Simulation summary

Task: estimate the HSE06 result for LiSc2I6 (P-1).
Answer: maximum absolute site-projected moment within Sc spheres 0.34 Bohr magnetons

Q: What does HSE06 give for Cr(NH3)4(OH)Cl2·2H2O (P-1)?
A: The maximum absolute site-projected moment within Cr spheres is 2.48 Bohr magnetons.

Task: estimate the HSE06 result for RbMnCl3·2H2O (P-1).
Answer: maximum absolute site-projected moment within Mn spheres 4.26 Bohr magnetons

Task: estimate the HSE06 result for Nb3V(PO4)6 (P1).
Answer: maximum absolute site-projected moment within V spheres 1.55 Bohr magnetons

Task: estimate the HSE06 result for BaCrWO6 (C2).
Answer: maximum absolute site-projected moment within Cr spheres 1.71 Bohr magnetons

Q: What does HSE06 give for Bi2CoTiO6 (Pm)?
A: The maximum absolute site-projected moment within Co spheres is 2.52 Bohr magnetons.

Q: What does HSE06 give for CeMgPd2As2 (P-3m1)?
A: The maximum absolute site-projected moment within Ce spheres is 0.97 Bohr magnetons.

Task: estimate the HSE06 result for MnTcBr6 (P-31m).
Answer: maximum absolute site-projected moment within Mn spheres 4.49 Bohr magnetons and maximum absolute site-projected moment within Tc spheres 2.25 Bohr magnetons

Q: What does HSE06 give for CsAgLaBr6 (C2)?
A: The maximum absolute site-projected moment within Ag spheres is 0.33 Bohr magnetons and the maximum absolute site-projected moment within Br spheres is 0.14 Bohr magnetons.

Task: estimate the HSE06 result for TiBrCl (Pmn21).
Answer: maximum absolute site-projected moment within Ti spheres 1.54 Bohr magnetons

Q: What does HSE06 give for Tl2AgMnBr6 (C2/m)?
A: The maximum absolute site-projected moment within Mn spheres is 4.28 Bohr magnetons and the maximum absolute site-projected moment within Ag spheres is 0.16 Bohr magnetons.

Task: estimate the HSE06 result for Ba3CrHf2O9 (C2/m).
Answer: maximum absolute site-projected moment within Cr spheres 1.72 Bohr magnetons

Task: estimate the HSE06 result for Tl5CrBr8 (Cmmm).
Answer: maximum absolute site-projected moment within Cr spheres 2.92 Bohr magnetons

Task: estimate the HSE06 result for Na2MnI2Br2 (Cmmm).
Answer: maximum absolute site-projected moment within Mn spheres 4.59 Bohr magnetons

Q: What does HSE06 give for Na3Ag2SbO6 (C2/m)?
A: The maximum absolute site-projected moment within Ag spheres is 0.46 Bohr magnetons and the maximum absolute site-projected moment within O spheres is 0.23 Bohr magnetons.

Task: estimate the HSE06 result for CoMn5(PO4)6 (P1).
Answer: maximum absolute site-projected moment within Mn spheres 4.29 Bohr magnetons, maximum absolute site-projected moment within Co spheres 3.12 Bohr magnetons and maximum absolute site-projected moment within O spheres 0.11 Bohr magnetons